{"compound": "Li₂BeSiO₄", "space_group": "Pc", "method": "r2SCAN", "elastic stiffness constant C11 [GPa]": 231, "elastic stiffness constant C12 [GPa]": 45.2, "elastic stiffness constant C13 [GPa]": 60.8, "elastic stiffness constant C22 [GPa]": 228, "elastic stiffness constant C23 [GPa]": 87.0, "elastic stiffness constant C33 [GPa]": 198}
{"compound": "Sr₂CuRh₃O₈", "space_group": "Cm", "method": "r2SCAN", "elastic stiffness constant C44 [GPa]": 9.9, "elastic stiffness constant C55 [GPa]": 10.9, "elastic stiffness constant C66 [GPa]": 45.3, "elastic stiffness constant C15 [GPa]": -15.4, "elastic stiffness constant C25 [GPa]": -13.9, "elastic stiffness constant C35 [GPa]": -23.0}
{"compound": "ScCo2Sb", "space_group": "Fm-3m", "method": "r2SCAN", "elastic stiffness constant C11 [GPa]": 229, "elastic stiffness constant C12 [GPa]": 106, "elastic stiffness constant C44 [GPa]": 95.9}
{"compound": "ScAu₄", "space_group": "I4/m", "method": "r2SCAN", "elastic stiffness constant C16 [GPa]": -5.5}
{"compound": "Sr5Mg2Sb5F", "space_group": "Cmcm", "method": "r2SCAN+rVV10", "elastic stiffness constant C44 [GPa]": 27.2, "elastic stiffness constant C55 [GPa]": 36.2, "elastic stiffness constant C66 [GPa]": 27.1}
{"compound": "C₂₀H₁₄N₆PdS₄", "space_group": "P-1", "method": "r2SCAN+rVV10", "elastic stiffness constant C24 [GPa]": 0.2, "elastic stiffness constant C25 [GPa]": -0.1, "elastic stiffness constant C26 [GPa]": 2.7, "elastic stiffness constant C34 [GPa]": 9.9, "elastic stiffness constant C35 [GPa]": 1.4, "elastic stiffness constant C36 [GPa]": -1.9}
{"compound": "TaNbIrPt", "space_group": "Pmmm", "method": "r2SCAN", "elastic stiffness constant C11 [GPa]": 486, "elastic stiffness constant C12 [GPa]": 183, "elastic stiffness constant C13 [GPa]": 184, "elastic stiffness constant C22 [GPa]": 361, "elastic stiffness constant C23 [GPa]": 259, "elastic stiffness constant C33 [GPa]": 362}
{"compound": "Fe₅Pd₇", "space_group": "C2/m", "method": "r2SCAN", "elastic stiffness constant C46 [GPa]": 20.5}
{"compound": "Bi₂MgPdO₆", "space_group": "P2₁/c", "method": "r2SCAN", "elastic stiffness constant C44 [GPa]": 78.1, "elastic stiffness constant C55 [GPa]": 70.0, "elastic stiffness constant C66 [GPa]": 63.4, "elastic stiffness constant C15 [GPa]": -13.7, "elastic stiffness constant C25 [GPa]": -5.2, "elastic stiffness constant C35 [GPa]": -0.8}
{"compound": "Sr₂Sb", "space_group": "I4/mmm", "method": "r2SCAN+rVV10", "elastic stiffness constant C11 [GPa]": 56.0, "elastic stiffness constant C12 [GPa]": 12.4, "elastic stiffness constant C13 [GPa]": 15.9, "elastic stiffness constant C33 [GPa]": 85.1, "elastic stiffness constant C44 [GPa]": 19.7, "elastic stiffness constant C66 [GPa]": 26.1}
{"compound": "Ti₄CoAg", "space_group": "P4/mmm", "method": "r2SCAN", "elastic stiffness constant C11 [GPa]": 236, "elastic stiffness constant C12 [GPa]": 57.4, "elastic stiffness constant C13 [GPa]": 103, "elastic stiffness constant C33 [GPa]": 168, "elastic stiffness constant C44 [GPa]": 82.6, "elastic stiffness constant C66 [GPa]": 52.4}
{"compound": "Ba₈Sr₆Ir", "space_group": "R-3", "method": "r2SCAN", "elastic stiffness constant C11 [GPa]": 23.3, "elastic stiffness constant C12 [GPa]": 5.8, "elastic stiffness constant C13 [GPa]": 3.5, "elastic stiffness constant C33 [GPa]": 22.4, "elastic stiffness constant C44 [GPa]": 4.2, "elastic stiffness constant C14 [GPa]": -2.1}
{"compound": "Ca₅CoO₆", "space_group": "C2/m", "method": "r2SCAN+U", "elastic stiffness constant C44 [GPa]": 70.4, "elastic stiffness constant C55 [GPa]": 77.6, "elastic stiffness constant C66 [GPa]": 74.7, "elastic stiffness constant C15 [GPa]": -0.4, "elastic stiffness constant C25 [GPa]": -3.4, "elastic stiffness constant C35 [GPa]": 0.9}
{"compound": "KNbOCl₄", "space_group": "C2", "method": "r2SCAN+rVV10", "elastic stiffness constant C44 [GPa]": 20.2, "elastic stiffness constant C55 [GPa]": 10.1, "elastic stiffness constant C66 [GPa]": 13.4, "elastic stiffness constant C15 [GPa]": -2.4, "elastic stiffness constant C25 [GPa]": -0.7, "elastic stiffness constant C35 [GPa]": -2.7}
{"compound": "Mn2N", "space_group": "C2/m", "method": "r2SCAN", "elastic stiffness constant C44 [GPa]": 83.7, "elastic stiffness constant C55 [GPa]": 90.8, "elastic stiffness constant C66 [GPa]": 99.9, "elastic stiffness constant C15 [GPa]": -26.0, "elastic stiffness constant C25 [GPa]": 6.6, "elastic stiffness constant C35 [GPa]": -14.7}
{"compound": "C7H8O9PbS", "space_group": "P-1", "method": "r2SCAN+rVV10", "elastic stiffness constant C44 [GPa]": 15.8, "elastic stiffness constant C55 [GPa]": 9.2, "elastic stiffness constant C66 [GPa]": 21.3, "elastic stiffness constant C14 [GPa]": 1.8, "elastic stiffness constant C15 [GPa]": -2.6, "elastic stiffness constant C16 [GPa]": -7.4}
{"compound": "Ni₂IrZn₈", "space_group": "C2/m", "method": "r2SCAN", "elastic stiffness constant C46 [GPa]": 17.7}
{"compound": "C₁₀H₁₀N₈Ni", "space_group": "P-1", "method": "r2SCAN+rVV10", "elastic stiffness constant C24 [GPa]": -1.0, "elastic stiffness constant C25 [GPa]": 0.5, "elastic stiffness constant C26 [GPa]": -1.1, "elastic stiffness constant C34 [GPa]": -1.3, "elastic stiffness constant C35 [GPa]": 5.5, "elastic stiffness constant C36 [GPa]": -2.1}
{"compound": "Ni₄Rh₃", "space_group": "C2/m", "method": "r2SCAN", "elastic stiffness constant C11 [GPa]": 371, "elastic stiffness constant C12 [GPa]": 187, "elastic stiffness constant C13 [GPa]": 135, "elastic stiffness constant C22 [GPa]": 311, "elastic stiffness constant C23 [GPa]": 180, "elastic stiffness constant C33 [GPa]": 364}
{"compound": "Na₂Se₂O₇", "space_group": "P-1", "method": "r2SCAN", "elastic stiffness constant C24 [GPa]": -0.5, "elastic stiffness constant C25 [GPa]": -2.8, "elastic stiffness constant C26 [GPa]": 2.6, "elastic stiffness constant C34 [GPa]": -2.0, "elastic stiffness constant C35 [GPa]": 11.4, "elastic stiffness constant C36 [GPa]": 0.2}
{"compound": "ordered RuAs₁.₅P₀.₅", "space_group": "Pm", "method": "r2SCAN", "elastic stiffness constant C46 [GPa]": -1.1}
{"compound": "C₈H₁₀O₅", "space_group": "P2₁", "method": "r2SCAN+rVV10", "elastic stiffness constant C11 [GPa]": 34.9, "elastic stiffness constant C12 [GPa]": 10.1, "elastic stiffness constant C13 [GPa]": 9.3, "elastic stiffness constant C22 [GPa]": 25.0, "elastic stiffness constant C23 [GPa]": 11.9, "elastic stiffness constant C33 [GPa]": 26.4}
{"compound": "tetragonal Ta₅Si₃", "method": "r2SCAN", "elastic stiffness constant C11 [GPa]": 441, "elastic stiffness constant C12 [GPa]": 117, "elastic stiffness constant C13 [GPa]": 142, "elastic stiffness constant C33 [GPa]": 391, "elastic stiffness constant C44 [GPa]": 152, "elastic stiffness constant C66 [GPa]": 137}
{"compound": "fluorite-type CuAl2", "space_group": "Fm-3m", "method": "r2SCAN", "elastic stiffness constant C11 [GPa]": 178, "elastic stiffness constant C12 [GPa]": 72.9, "elastic stiffness constant C44 [GPa]": 69.7}